Ga3Ni12W (P4/mmm) / r2SCAN meta-GGA / ⟨q_Bader⟩(W) 0.87 e / ⟨q_Bader⟩(Ni) -0.18 e / ⟨q_Bader⟩(Ga) 0.44 e
BaPb(SO4)2 (Pmc21) / r2SCAN meta-GGA / ⟨q_Bader⟩(Ba) 1.72 e / ⟨q_Bader⟩(Pb) 1.62 e / ⟨q_Bader⟩(S) 4.06 e / ⟨q_Bader⟩(O) -1.43 e
LaMgPdSi2 (I-4m2) / r2SCAN meta-GGA / ⟨q_Bader⟩(La) 1.48 e / ⟨q_Bader⟩(Mg) 1.58 e / ⟨q_Bader⟩(Pd) -1.01 e / ⟨q_Bader⟩(Si) -1.02 e
H4I3P2 (C2/c) / r2SCAN+rVV10 / ⟨q_Bader⟩(P) 1.18 e / ⟨q_Bader⟩(H) -0.49 e / ⟨q_Bader⟩(I) -0.13 e
ThCr2Si2-type PrCo2Si2 (I4/mmm) / r2SCAN meta-GGA / ⟨q_Bader⟩(Pr) 1.56 e / ⟨q_Bader⟩(Co) -0.54 e / ⟨q_Bader⟩(Si) -0.24 e
CsO5PV (P2_12_12_1) / r2SCAN+U / ⟨q_Bader⟩(Cs) 0.92 e / ⟨q_Bader⟩(V) 2.12 e / ⟨q_Bader⟩(P) 3.87 e / ⟨q_Bader⟩(O) -1.38 e
MgSnGe2O6 (C2/c) / r2SCAN meta-GGA / ⟨q_Bader⟩(Mg) 1.77 e / ⟨q_Bader⟩(Sn) 1.46 e / ⟨q_Bader⟩(Ge) 2.49 e / ⟨q_Bader⟩(O) -1.37 e
O4PuSc (R-3m) / r2SCAN+U / ⟨q_Bader⟩(Sc) 2.15 e / ⟨q_Bader⟩(Pu) 2.62 e / ⟨q_Bader⟩(O) -1.19 e